{"compound": "Sr3Mn2VO9", "space_group": "P2/c, no. 13", "method": "r²SCAN+U", "energy of formation [eV/atom]": -2.69}
{"compound": "TaNb2AlB8", "space_group": "P6/mmm, no. 191", "method": "PET-OMAD-S (machine-learned potential)", "elastic constant C44 [GPa]": 77.21, "Poisson's ratio (Hill average)": 0.260, "longitudinal speed of sound in a polycrystal [km/s]": 7.427, "transverse speed of sound in a polycrystal [km/s]": 4.231, "elastic Debye temperature [K]": 674.0}
{"compound": "Na2PdSe2", "space_group": "Cmc21, no. 36", "system": "hole-type charge carriers", "method": "HSE06+SOC", "Seebeck coefficient at 300 K (doping 1e+18 per cm³) [μV/K]": 562, "Seebeck coefficient at 300 K (doping 1e+19 per cm³) [μV/K]": 366, "Seebeck coefficient at 300 K (doping 1e+20 per cm³) [μV/K]": 187, "Seebeck coefficient at 300 K (doping 1e+21 per cm³) [μV/K]": 56}
{"compound": "VCo2Ni", "space_group": "R-3m, no. 166", "method": "DFT-r2SCAN", "mean on site force constant (V) [N/m]": 160, "mean on site force constant (Co) [N/m]": 189, "mean on site force constant (Ni) [N/m]": 161}
{"compound": "Cd2BeO3", "space_group": "Cmc21, no. 36", "method": "DFT-r2SCAN", "electron mass (along a) [m_e]": 0.25, "electron mass (along b) [m_e]": 0.25, "electron mass (along c) [m_e]": 0.32}
{"compound": "Cd2ZnS2Te", "space_group": "P3m1, no. 156", "system": "-1.5% axial strain in the [1-100] direction", "method": "DFT-r2SCAN", "volume [Å³/atom]": 26.3}
{"compound": "K3CrBr6", "space_group": "P21/c", "method": "r²SCAN+U+rVV10", "electrons per atom (filled shells, K 3p)": 6.0, "band centre from the valence band top (filled shells, K 3p) [eV]": -11.83, "electrons per atom (filled shells, Cr 3d)": 4.5, "band centre from the valence band top (filled shells, Cr 3d) [eV]": -1.92, "electrons per atom (filled shells, Br 4p)": 5.6, "band centre from the valence band top (filled shells, Br 4p) [eV]": -1.15}
{"compound": "MgZn3Se4", "space_group": "I-42m", "system": "Na on Mg's site", "method": "r²SCAN, against HSE06's band edges", "defect's acceptor level, above the valence-band top [eV]": 0.53, "defect's deepest level, from the nearer band edge [eV]": 0.53}
{"compound": "K2NaPuF8", "space_group": "I4/mmm, no. 139", "method": "DFT-HSE06", "computed band gap [eV]": 3.67}
{"compound": "La2CuAu4Ga3", "space_group": "P-4m2, no. 115", "method": "DFT-r2SCAN", "remark": "metallic, and in good metals electrons carry most of the heat", "bulk over shear modulus": 4.55, "longitudinal sound speed [km/s]": 3.50, "transverse sound speed [km/s]": 1.44, "mean sound speed [km/s]": 1.63, "Debye temperature [K]": 177, "minimum lattice thermal conductivity [W/(m K)]": 0.47}
{"compound": "Fe5Rh", "space_group": "P-3m1, no. 164", "system": "neutral missing Rh atom, 36-atom supercell", "method": "DFT-r2SCAN", "remark": "doubtful", "net spin moment of the cell [μB]": 86.29}
{"compound": "TiRu3P2", "space_group": "Pmc21", "method": "DFT-r2SCAN", "plasma frequency [eV]": 1.33, "rms Fermi velocity [×10⁵ m/s]": 1.77, "resistivity times mean free path [×10⁻¹⁶ Ω m²]": 52.2, "lowest plasma frequency [eV]": 1.16, "highest plasma frequency [eV]": 1.48, "resistivity times mean free path along best axis [×10⁻¹⁶ Ω m²]": 45.9}
{"compound": "phenakite (beryllium orthosilicate)", "system": "at a temperature of 300 K", "method": "DFT-r2SCAN", "lattice thermal conductivity within one 100 nm grain (a) [W/(m K)]": 18, "lattice thermal conductivity within one 100 nm grain (b) [W/(m K)]": 18, "lattice thermal conductivity within one 100 nm grain (c) [W/(m K)]": 35}
{"compound": "SrAuInGa2", "space_group": "Imm2, no. 44", "method": "DFT-r2SCAN", "plasma frequency [eV]": 5.69, "rms Fermi velocity [×10⁵ m/s]": 9.31, "resistivity times mean free path [×10⁻¹⁶ Ω m²]": 14.4, "lowest plasma frequency [eV]": 5.48, "highest plasma frequency [eV]": 5.79, "resistivity times mean free path along best axis [×10⁻¹⁶ Ω m²]": 13.5}
{"compound": "Ag2CuAuF6", "space_group": "P-1", "method": "DFT-r2SCAN", "elastic constant (C44) [GPa]": 9.6, "elastic constant (C55) [GPa]": 26.6, "elastic constant (C66) [GPa]": 26.3, "elastic constant (C14) [GPa]": -1.9, "elastic constant (C15) [GPa]": 23.2, "elastic constant (C16) [GPa]": 17.2}
{"compound": "Sb3AsSe6", "space_group": "P21/m, no. 11", "system": "two-dimensional (2D) nanosheet, 1-layer slab", "method": "r²SCAN+D4", "surface ionization energy [eV]": 5.15}